Task: estimate the r²SCAN+D3 result for amorphous Si18Sb5Te51.6Se25.4 (remark: a learned potential made the glass).
Answer: energy of formation -0.095 eV per atom

Task: estimate the r²SCAN result for amorphous Si0.66Mg0.34O1.66 (remark: a learned potential made the glass).
Answer: energy of formation -2.906 eV per atom

Q: What does r²SCAN+D3 give for amorphous Se0.79As0.21 (remark: a learned potential made the glass)?
A: The energy of formation is 0.031 eV per atom.

Task: estimate the r²SCAN result for amorphous Si61Y39 oxide (remark: a learned potential made the glass).
Answer: energy of formation -3.246 eV per atom

Task: estimate the r²SCAN result for amorphous aluminum silicon oxynitride (Al0.62Si0.38O1.01N0.454) (remark: a learned potential made the glass).
Answer: energy of formation -2.394 eV per atom

Task: estimate the r²SCAN+D3 result for amorphous Te0.84Si0.16 (remark: a learned potential made the glass).
Answer: energy of formation 0.064 eV per atom

Q: What does r²SCAN give for amorphous silicon tantalum titanium oxynitride (Si0.71Ta0.19Ti0.1O1.069N0.684) (remark: a learned potential made the glass)?
A: The energy of formation is -2.111 eV per atom.